Computed values

cubic Ba$_{2}$PdWO$_{6}$ in Fm-3m, cubic by r2SCAN meta-GGA -> unit cell volume 563.4 Å³, number of atoms in the cell 40
monoclinic BaCu$_{4}$P$_{2}$ in C2/m, monoclinic by r2SCAN meta-GGA -> unit-cell volume 242.1 Å³, number of formula units Z 2
MgZnHgTe3 in Imm2 by AM05 -> unit-cell volume 387.3 Å³, number of formula units Z 2
monoclinic PtZn$_{8}$Ga$_{2}$ in C2/m, monoclinic by r2SCAN meta-GGA -> cell volume 347.8 Å³, number of atoms in the cell 22
tetragonal Ti$_{2}$NbIn in P4/mmm, tetragonal by GGA-PBEsol -> cell volume V 71.00 Å³, number of atoms in the cell 4
trigonal B$_{3}$AlP$_{4}$ in P3m1, trigonal by GFN1-xTB (tight binding) -> unit-cell volume 113.7 Å³, number of formula units Z 1, volume per atom 14.21 Å³
hexagonal MgCuAl in P-62m, hexagonal by r2SCAN+SOC -> cell volume 145.1 Å³, number of atoms in the cell 9, volume per atom 16.12 Å³
Y4Si2N in I4/mmm by PET-OMAD-S (machine-learned potential) -> cell volume V 306.7 Å³, number of atoms in the cell 14
IrRuRh3Pt2 in Cm by r2SCAN+SOC -> volume of the conventional unit cell (Z = 2) 198.6 Å³
α-caesium lead triiodide by GGA-PBE -> unit cell volume 261.6 Å³, number of formula units Z 1
monoclinic Rb$_{3}$U$_{2}$PuS$_{6}$ in C2/m, monoclinic by r2SCAN+rVV10 -> unit cell volume 681.1 Å³, number of atoms in the cell 24
VSbO4 in P21/m by r2SCAN+D4 -> cell volume 186.6 Å³, number of atoms in the cell 12